DFT results

With r²SCAN, we obtain for Sb_Ge at the NiGe(001)/Ge(001) interface (1.03 × 10¹⁴ atoms per square centimeter) (remark: the contact is strongly strained; the reference site may not be converged; an idealized interface; this method failed its lab check) an energy change on moving the impurity from bulk germanium to the interface of -1.13 eV, an interfacial segregation energy relative to bulk NiGe of -0.69 eV and a partition energy in NiGe relative to Ge of -0.44 eV. With r²SCAN, we obtain for F_i at the TiSi(111)/Si(001) interface (1.12 × 10¹⁴ atoms per square centimeter) (remark: another sort of site lies lower; a nearly equal site gives another shift; an idealized interface; this method failed its lab check) an energy change on moving the impurity from bulk silicon to the interface of -1.95 eV, an interfacial segregation energy relative to bulk TiSi of -2.67 eV, a partition energy in TiSi relative to Si of 0.72 eV and a Schottky barrier height change for electrons relative to the clean interface of -0.06 eV. With r²SCAN, we obtain for substitutional C on the As site at the AlAs/GaAs(001) interface (0.78 × 10¹⁴ atoms per square centimeter) an interfacial segregation energy relative to bulk GaAs of -0.53 eV and an interfacial segregation energy relative to bulk AlAs of -0.15 eV.